Calculated properties

crystal & symmetry & theory & remark & magnetic moment [μB/formula unit] \\
\hline
Mn2C & I4/mcm, no. 140 & PBEsol & another spin order may be lower & 0.54 \\